Calculations on Ti3Si in Fm-3m with HISS (remark: another spin order may be lower) yield a magnetic moment per formula unit of 1.95 μB.

Calculations on Cu6ZnO8 in No. 225 with r²SCAN yield a magnetic moment of 2.0 μB/formula unit.

With LDA, we obtain for Fe2Ni5 in No. 15 a total magnetic moment of 8.41 μB/formula unit.

With r²SCAN+rVV10, we obtain for NaTl4O2I in No. 2 a total magnetic moment per formula unit of 0.00 μB.

Calculations on GaWN3 in No. 67 with r²SCAN yield a magnetic moment of 0.00 μB per formula unit.

Calculations on HT-clinoenstatite MgSiO3 with r²SCAN yield a magnetic moment per formula unit of 0.00 μB.

With r²SCAN, we obtain for SnO2 in No. 122 a total spin moment of 0.00 μB/formula unit.

With vdW-DF2, we obtain for Ba2VS4 in No. 11 a total spin moment of 1.00 μB per formula unit.

Calculations on AgZn2AlTe4 in No. 121 with r²SCAN yield a total spin moment of 0.00 μB per formula unit.

Calculations on CsTlNpTe3 in P21/m with r²SCAN+rVV10 yield a magnetic moment of 0.00 μB per formula unit.

With GGA-PBEsol, we obtain for Ir2NbMoO8 in No. 6 (remark: doubtful: the run may have ended in a false, metastable or unconverged electronic or spin state) a magnetic moment of 0.00 μB/formula unit.

With GGA-PBEsol, we obtain for VTi2ZrN4 in No. 10 (remark: another spin order may be lower) a total magnetic moment of 0.60 μB per formula unit.

Calculations on Mn2ClI5 in No. 38 with optPBE-vdW (remark: another spin order may be lower) yield a magnetic moment of 8.0 μB/formula unit.

With r²SCAN+U, we obtain for Mn2SbO6 in Cm a net magnetisation per formula unit of 7.00 μB.

With r²SCAN, we obtain for CaNi3P2 in P-3m1 a magnetic moment of 0.00 μB per formula unit.

With rVV10, we obtain for Ti5Si3 in P63/mcm a magnetic moment of 0.00 μB per formula unit.